Computed values

PET-OMat-S (machine-learned potential) run on TiMoC [P3m1] finished: volume of the unit cell = 38.06 Å³, number of formula units Z = 1
SevenNet-l3i5 (machine-learned potential) run on Ba2OBrI [C2/m] finished: conventional cell volume = 812.0 Å³, number of formula units Z = 4
DFT (r2SCAN) run on LuMn2SiN [Cmcm] finished: unit cell volume (20 atoms) = 273.0 Å³, volume per atom = 13.65 Å³
MACE-MPA-0 (machine-learned potential) run on TaTi5Rh2 [P-4m2] finished: unit-cell volume (Z = 1) = 126.4 Å³
DFT (PBEsol) run on zinc phosphorus trisulfide (Zn2P2S6) [C2/m] finished: unit cell volume = 400.6 Å³, number of atoms in the cell = 20
DFT (r2SCAN) run on Sr2Zn3Al2 [C2/m] finished: unit cell volume = 320.6 Å³, number of atoms in the cell = 14
r2SCAN+rVV10 run on Pd3Sn2S2 [R-3m] finished: cell volume V (hexagonal axes, Z = 3) = 400.5 Å³
DFT (PBEsol) run on LaNi4Ge [Cmmm] finished: volume of the unit cell = 171.0 Å³, number of atoms in the cell = 12
DFT (r2SCAN) run on K2HfZrO6 [Cm] finished: volume of the conventional unit cell = 286.6 Å³, number of formula units Z = 2
DFT (r2SCAN) run on LaMg2Al [F-43m] finished: unit-cell volume (16 atoms) = 388.2 Å³
DFT (PBE) run on Ba3ZrRu2O9 [P-3m1] finished: unit cell volume (15 atoms) = 205.5 Å³
r2SCAN+U run on cobalt difluoride (CoF2) [P3_221] finished: conventional cell volume (Z = 3) = 121.7 Å³
r2SCAN+rVV10 run on Na2DySbTe4 [P2/m] finished: unit cell volume (Z = 1) = 248.7 Å³
DFT (PBEsol) run on Mn3BiO8 [R-3m] finished: unit cell volume (hexagonal axes, Z = 3) = 459.8 Å³
DFT (PBE) run on CsCl-type rubidium bromide finished: cell volume V (Z = 1) = 73.89 Å³
DFT (r2SCAN) run on MoOsB4 [Pmma] finished: conventional cell volume (12 atoms) = 109.9 Å³